First-principles data

At the DFT (r2SCAN) level, niobium nickel phosphide (Nb<sub>2</sub>Ni<sub>3</sub>P<sub>4</sub>) in P-3m1 shows a total spin moment of 0.00 μB per formula unit. According to DFT (r2SCAN), the Mg-Hf-Pd compound Mg<sub>2</sub>HfPd<sub>2</sub> in I4/mmm has a magnetic moment of 0.00 μB/formula unit. According to DFT-PBEsol, the Sc-Mn-Ga compound ScMnGa in P4/nmm (remark: other calculations of this phase find no net moment) has a total spin moment of 2.07 μB per formula unit. At the DFT (r2SCAN) level, Cs2CrMoS4 in C2 shows a magnetic moment per formula unit of 0.00 μB. At the DFT (LDA) level, the Ta-V-Ti-Ga compound TaVTi<sub>4</sub>Ga<sub>2</sub> in I4/mmm (remark: another spin order may be lower) shows a net moment per formula unit of 1.11 μB. At the DFT (r2SCAN) level, the Gd-Pd-Tl compound Gd<sub>2</sub>Pd<sub>11</sub>Tl<sub>3</sub> in Pmmm shows a magnetic moment of 14.16 μB per formula unit. At the DFT (r2SCAN) level, CaB<sub>2</sub>O<sub>4</sub> in P6/mcc shows a total moment μ<sub>tot</sub> of 0.00 μB per formula unit. According to r²SCAN+rVV10, Sr<sub>2</sub>ZnTaO<sub>5</sub>F in Pc has a total spin moment of 0.00 μB/formula unit.